Simulation summary

potassium azide (space group #166) by SevenNet-l3i5+D3(BJ) (machine-learned potential) -> wavenumber of the lowest-lying optical phonon at the Brillouin zone centre (negative if imaginary) 119.8 cm^-1